When Ba₃Sr₇Ca₂ in P2/m is calculated with r2SCAN meta-GGA, the minimum Sr–Ca interatomic distance is 3.80 angstrom, the closest Sr–Sr contact distance is 3.96 angstrom, the minimum Ba–Sr interatomic distance is 4.14 angstrom and the closest Ba–Ba contact distance is 4.30 angstrom. When YZnCuSi₂ in I4̄m2 is calculated with DFT (PBEsol), the incompressibility is 113 GPa. We ran r2SCAN meta-GGA on MoNiIr in P2₁/m and found that its number of 4d electrons per molybdenum atom in filled states is 5.3, its normalized first moment of the occupied Mo 4d projected density of states about EF is -3.07 eV, its number of 3d electrons per nickel atom in filled states is 8.8, its normalized first moment of the occupied Ni 3d projected density of states about EF is -2.04 eV, its number of 5d electrons per iridium atom in filled states is 7.8 and its normalized first moment of the occupied Ir 5d projected density of states about EF is -3.81 eV. When double perovskite La₂MgHfO₆ is calculated with r2SCAN meta-GGA, the centroid of the La-projected phonon DOS is 131 cm-1, the centroid of the Mg-projected phonon DOS is 327 cm-1, the centroid of the Hf-projected phonon DOS is 168 cm-1 and the centroid of the O-projected phonon DOS is 392 cm-1. When Mg₇Si₈O₂₂(O₂) in C2/m is calculated with r2SCAN meta-GGA, the high-frequency dielectric constant ε∞ is 2.52, the lattice contribution to the static dielectric constant is 3.50, the refractive index n is 1.59, the birefringence magnitude is 0.022, the optical reflectivity at photon energies below Eg is 0.052 and the αe is 36.3 Å³ per formula unit. We ran r2SCAN meta-GGA on YNi₂Sb in P6₃/mmc and found that its unit-cell edge length a is 4.268 angstrom, its cell parameter along the c axis is 8.870 angstrom, its ρ is 7.787 g/cm^3, its nearest-neighbor distance averaged over all atoms is 2.646 angstrom and its average distance from Y to its 14 nearest neighbors is 3.076 angstrom. When CaAlSn in Pnma is calculated with r2SCAN meta-GGA, the lightness in the CIE L*a*b* color space is 78, the a* (CIELAB colour) is 3, the color parameter b* is -5 and the C* (CIELAB color) is 6. When La₆Mg₂CoIr in I4/m is calculated with r2SCAN meta-GGA, the rigidity modulus is 10.9 GPa, the elastic modulus is 30.1 GPa, the Poisson ratio is 0.38, the ρ is 5.63 g/cm^3 and the bulk modulus is 41.3 GPa. When Rb₂Co₂PtS₄ in Fmmm is calculated with r2SCAN meta-GGA, the b-axis hole effective mass is 3.5 m_e, the hole effective mass along the a axis is 9.3 m_e and the hole effective mass along the c axis is 12 m_e. We ran SCAN+rVV10 on NbO2 in P63/mmc and found that its DOS within ~0.4 eV of EF is 0.659 states/eV per atom. We ran r2SCAN meta-GGA on Ag3Mg2PtO6 in C2/m and found that its Ag RMS displacement per axis at 298 K is 0.092 angstrom, its Mg RMS displacement per axis at 298 K is 0.077 angstrom, its Pt RMS displacement per axis at 298 K is 0.059 angstrom and its O RMS displacement per axis at 298 K is 0.077 angstrom. When Mg2Cu3P in R-3m (on the lattice of Mg2Cu3As) is calculated with r2SCAN meta-GGA, the nearest-neighbor distance averaged over all atoms is 2.640 angstrom and the average P-site bond length (6 nearest neighbors) is 2.494 angstrom. We ran r²SCAN+rVV10 on TlBr₂Cl in Pnna and found that its theoretical lowest direct bandgap including spin-orbit interaction is 1.54 eV. When K2CdGeSe3S in Cmm2 is calculated with PET-OMat-S (machine-learned potential), the transverse acoustic velocity vT in polycrystalline form is 1.597 km/s and the Debye temperature derived from elastic moduli is 174.0 K. We ran r2SCAN meta-GGA on Sr2Zr7O16 in R-3 (remark: without LO-TO splitting) and found that its highest Γ-point phonon frequency is 774 cm-1. We ran r2SCAN meta-GGA on Hf3Ir on amorphous ZrO2 (remark: a learned potential made the glass; this method failed a lab check: effective work function on HfO₂) and found that its effective gate work function φm,eff is 3.650 eV.